Computed values

1. Zr2TiNi3PdAs4 (space group Pm): r²SCAN electrons per atom (filled shells, Pd 4d) 9.2, band centre from the Fermi level (filled shells, Pd 4d) -3.85 eV, electrons per atom (filled shells, As 4s) 1.6, band centre from the Fermi level (filled shells, As 4s) -12.18 eV, electrons per atom (filled shells, As 4p) 3.8, band centre from the Fermi level (filled shells, As 4p) -4.32 eV